DFT results

MoO3 (Cm), gap: G0W0 by G0W0 from r²SCAN => computed G0W0 direct quasiparticle gap 4.30 eV
BaSbF5 (Pbcm), gap: G0W0 by G0W0 from r²SCAN => computed G0W0 direct quasiparticle gap 8.21 eV
SrO2 (Pa-3), gap: G0W0 by G0W0 from r²SCAN => computed G0W0 direct quasiparticle gap 6.51 eV
YSc3O6 (P21/m) by G0W0 from r²SCAN => computed G0W0 direct quasiparticle gap 4.90 eV